Computed values

According to r2SCAN, V2Al5Ge5 [Cmcm] has an average Bader volume per V atom of 11.3 Å³, an average Bader volume per Al atom of 9.5 Å³ and an average Bader volume per Ge atom of 25.2 Å³.